orthorhombic ZrPaLiSe4 in Imma, No. 74 / r²SCAN+rVV10 / principal component of the electric field gradient at the lithium site -0.04 ×10²¹ V/m² / η of the EFG at Li 0.81 / unsigned quadrupole coupling constant (QCC) of Li 0.039 MHz / max. NQR freq. (Li) 0.022 MHz / principal component of the electric field gradient at the zirconium site 3.08 ×10²¹ V/m² / η of the EFG at Zr 0.04